Na4Li4HfSnO8 (P-1) / MACE-MPA-0 (machine-learned potential) / unit-cell volume (Z = 1) 224.5 Å³ / volume per atom 12.47 Å³
In3Al2Sb5 (C2/m) / r2SCAN meta-GGA / unit-cell volume (20 atoms) 526.7 Å³
Er₆Ni₂Sn (Immm, orthorhombic) / r2SCAN meta-GGA / unit-cell volume (36 atoms) 877.7 Å³
ZnB2SiO6 (R-3) / CHGNet 0.3.0 (machine-learned potential) / unit-cell volume (hexagonal axes) 255.7 Å³ / number of atoms in the cell 30
In₃B₅N₅As₃ (P3m1, trigonal) / rev-vdW-DF2 / unit-cell volume 207.3 Å³ / number of atoms in the cell 16
KNa₂SbBr₆ (R3, rhombohedral) / r2SCAN+rVV10 / unit-cell volume (hexagonal axes, Z = 3) 969.0 Å³
Ti3Sn (I4/mmm) / DFT (PBEsol) / unit-cell volume 139.6 Å³ / number of formula units Z 2
Mg₈Ir₂Pt (Immm, orthorhombic) / r2SCAN meta-GGA / unit-cell volume 387.0 Å³ / number of formula units Z 2
Sr₂PtZn (R3m, rhombohedral) / r2SCAN meta-GGA / unit-cell volume (hexagonal axes, Z = 3) 397.8 Å³ / volume per atom 33.15 Å³
MgY₃N (Pm3̄m, cubic) / HSE06 hybrid DFT / unit-cell volume (5 atoms) 116.2 Å³ / volume per atom 23.25 Å³
Pd3Cu (P63/mmc) / PET-MAD-S 1.6 (machine-learned potential) / unit-cell volume (Z = 2) 113.5 Å³ / volume per atom 14.18 Å³
Ba₇ZrTa₈O₁₆N₈ (Pm, monoclinic) / r2SCAN meta-GGA / unit-cell volume (40 atoms) 554.8 Å³ / volume per atom 13.87 Å³
WHf3O8 (Cmmm) / RPBE / unit-cell volume 305.2 Å³ / number of atoms in the cell 24 / volume per atom 12.71 Å³
NbNi₂Ga (P4/mmm, tetragonal) / vdW-DF-cx / unit-cell volume (Z = 1) 52.00 Å³
In₂Ga₃AlAs₆ (P2₁, monoclinic) / r2SCAN+rVV10 / unit-cell volume (24 atoms) 581.8 Å³
Nb₃MoSi₄ (Pm, monoclinic) / MACE-MPA-0 (machine-learned potential) / unit-cell volume (Z = 1) 120.6 Å³ / volume per atom 15.07 Å³
ZnSnN₂ (P3m1, trigonal) / DFT (PBE) / unit-cell volume 55.89 Å³ / number of atoms in the cell 4 / volume per atom 13.97 Å³
Nb2Fe (I4/mcm) / DFT (PBEsol) / unit-cell volume 182.3 Å³ / number of formula units Z 4
L1₂-ordered AgPt₃ / EAM (force field) / unit-cell volume (Z = 1) 60.25 Å³
FeTaO4 (Cmmm) / r2SCAN meta-GGA (remark: not the ground state) / unit-cell volume (12 atoms) 133.9 Å³
Sb₂Te₃ (R3̄m, rhombohedral) / PBE+D3(BJ) / unit-cell volume (hexagonal axes, Z = 3) 471.8 Å³
NbWRu2Ni4Si10 (C2) / DFT (PBEsol) / unit-cell volume (Z = 2) 511.6 Å³ / volume per atom 14.21 Å³
SrGa₂S₄ (I422, tetragonal) / r2SCAN meta-GGA / unit-cell volume (14 atoms) 333.1 Å³ / volume per atom 23.79 Å³
W₂Mo₂Al₃Pt (Cmm2, orthorhombic) / r2SCAN meta-GGA / unit-cell volume (16 atoms) 244.0 Å³ / volume per atom 15.25 Å³
YAuIn (P6̄2m, hexagonal) / HSE06 hybrid DFT / unit-cell volume (9 atoms) 205.8 Å³ / volume per atom 22.87 Å³
CsTlSnCl₆ (F4̄3m, cubic) / r2SCAN meta-GGA / unit-cell volume (Z = 4) 1077 Å³
RbLiFe₂O₄ (P6̄2c, hexagonal) / r2SCAN meta-GGA / unit-cell volume 250.1 Å³ / number of atoms in the cell 16
C8H12N2S2Zn2 (Cmc21) / r2SCAN+rVV10 / unit-cell volume (Z = 4) 982.8 Å³ / volume per atom 9.450 Å³
LiGeNO (Pmmn, orthorhombic) / DFT (PBEsol) / unit-cell volume 69.72 Å³ / number of atoms in the cell 8
SOF₂ (P2₁, monoclinic) / r2SCAN+rVV10 / unit-cell volume (Z = 2) 119.4 Å³ / volume per atom 14.92 Å³
Ac₃GeSe₂ (Immm, orthorhombic) / r2SCAN+rVV10 / unit-cell volume (12 atoms) 391.1 Å³ / volume per atom 32.59 Å³
Ru₃Ir (Imm2, orthorhombic) / DFT (PBEsol) / unit-cell volume 108.0 Å³ / number of atoms in the cell 8 / volume per atom 13.49 Å³